Within r²SCAN, N4NbTa2V [#38] is found to have a conventional cell volume of 165.2 Å³ and a number of formula units Z of 2. Within PET-OMat-S (machine-learned potential), RbVOBr4 [C2] (remark: doubtful: it relaxed to a cell whose proportions differ from the given one's by over 8%) is found to have a unit-cell volume (Z = 2) of 485.3 Å³.